Calculated properties

With r2SCAN+rVV10, we obtain for AsTe2 (space group C2/m) a conventional cell volume (12 atoms) of 353.4 Å³ and a volume per atom of 29.45 Å³.
Calculations on InIrNb (space group P-62m) with PET-OMat-S (machine-learned potential) yield a conventional cell volume of 158.2 Å³ and a number of formula units Z of 3.
With vdW-DF-cx, we obtain for F$_{2}$Sb (space group P-3) a conventional cell volume of 272.4 Å³ and a number of atoms in the cell of 12.
With DFT (r2SCAN), we obtain for Au$_{4}$In$_{2}$LaMg (space group R-3m) a conventional cell volume (hexagonal axes, Z = 3) of 515.3 Å³.
With r2SCAN+rVV10, we obtain for LiScO2 (space group I41/amd) a conventional cell volume of 160.5 Å³ and a number of atoms in the cell of 16.
With DFT (PBEsol), we obtain for O$_{6}$TaTiY (space group P4$_{2}$nm) a conventional cell volume of 217.5 Å³, a number of formula units Z of 2 and a volume per atom of 12.08 Å³.
With DFT (r2SCAN), we obtain for La$_{2}$O$_{3}$ (space group P6$_{3}$mc) a conventional cell volume of 166.7 Å³, a number of formula units Z of 2 and a volume per atom of 16.67 Å³.
With hybrid DFT (HSE06), we obtain for Ag$_{2}$Li$_{2}$S$_{4}$Ti (space group C222) a conventional cell volume of 456.4 Å³ and a number of atoms in the cell of 18.